Within DFT-r2SCAN, La2YbPd2 (Cmmm) is found to have a total magnetic moment per atom of 0.00 Bohr magnetons per atom.
Within r²SCAN+rVV10, LiHgBr3 (Pnma) is found to have a total magnetic moment per atom of 0.00 Bohr magnetons per atom.
Within DFT-PBEsol, Pd3Ti2Te4 (Cm) is found to have a total magnetic moment per atom of 0.00 Bohr magnetons per atom.
LuTi4C5 (R-3m) was studied in DFT-r2SCAN, where its total magnetic moment per atom equals 0.00 Bohr magnetons per atom.
ordered HfVAs0.5P0.5 (Cmmm) was studied in DFT-r2SCAN, where its total magnetic moment per atom equals 0.00 Bohr magnetons per atom.
Within DFT-PBE, MgMnNiGa (F-43m) is found to have a total magnetic moment per atom of 0.95 Bohr magnetons per atom.
Within DFT (LDA), NbMnGe (P-62m) is found to have a total magnetic moment per atom of 0.19 Bohr magnetons per atom.
Ca2BeF6 (C2/c) was studied in DFT-PBE, where its total magnetic moment per atom equals 0.00 Bohr magnetons per atom.
Within DFT-r2SCAN, silver nitrate (AgNO3) (R3c) is found to have a total magnetic moment per atom of 0.00 Bohr magnetons per atom.
ordered Cs0.5Na0.5Ni2As2 (P4/mmm) was studied in DFT-r2SCAN, where its total magnetic moment per atom equals 0.00 Bohr magnetons per atom.
TlInSeS (P63/mmc) was studied in r²SCAN+rVV10, where its total magnetic moment per atom equals 0.00 Bohr magnetons per atom.
Within r²SCAN+rVV10, CaAl2O(BO3)2 (R32) is found to have a total magnetic moment per atom of 0.00 Bohr magnetons per atom.
Within DFT-r2SCAN, FrUNbO6 (P41) is found to have a total magnetic moment per atom of 0.00 Bohr magnetons per atom.
La2MoO6 (I-42m) was studied in r²SCAN+D4, where its total magnetic moment per atom equals 0.00 Bohr magnetons per atom.
Within DFT-PBE, Os2HfSn (Fm-3m) is found to have a total magnetic moment per atom of 0.00 Bohr magnetons per atom.
Rb2K2IrO4 (C2/m) was studied in DFT-r2SCAN, where its total magnetic moment per atom equals 0.00 Bohr magnetons per atom.
lead aluminate (PbAl2O4) (Ama2) was studied in DFT-r2SCAN, where its total magnetic moment per atom equals 0.00 Bohr magnetons per atom.
ZnNiMnO4 (Imma) was studied in DFT-PBE, where its total magnetic moment per atom equals 0.14 Bohr magnetons per atom. Measurements on ZnNiMnO4 (spinel, Fd-3m) find a saturation moment per atom of 0.124 μB.
Within DFT-r2SCAN, NiSc4BN4 (P4/nmm) is found to have a total magnetic moment per atom of 0.00 Bohr magnetons per atom.
ScCuSn (R3m) was studied in DFT-PBE, where its total magnetic moment per atom equals 0.00 Bohr magnetons per atom.
ReNiIr (Ama2) was studied in DFT-r2SCAN, where its total magnetic moment per atom equals 0.00 Bohr magnetons per atom.
Within DFT-r2SCAN, perovskite-type AgTiO2F is found to have a total magnetic moment per atom of 0.00 Bohr magnetons per atom.
Within r²SCAN+rVV10, LiBI4 (I-4) is found to have a total magnetic moment per atom of 0.00 Bohr magnetons per atom.
KZn2As2 (P-3m1) was studied in DFT-r2SCAN, where its total magnetic moment per atom equals 0.00 Bohr magnetons per atom.